Calculated properties

At the r2SCAN meta-GGA level, Co7 Ni3 (space group C2/m) shows a ⟨d⟩ from the Co site to its 12 NNs of 2.471 Å.
According to r²SCAN+rVV10 with HSE06 band edges, Nb3Te4(10-10) [P63/m]/Cu2O(110) [Pn-3m] (remark: this method failed a lab check: a barrier's change between two metals on one substrate) has an E_c − E_F at the interface of 0.56 eV and an E_F − E_v at the interface of 1.40 eV.
At the DFT (PBEsol) level, Ta3 W5 (space group Im-3m) (remark: without LO-TO splitting) shows a highest optical phonon frequency at Γ of 212 cm-1.
At the r²SCAN+U level, Ba1 Cu1 La2 O5 (space group I4cm) shows a ΔH_f of -2.91 eV atom⁻¹.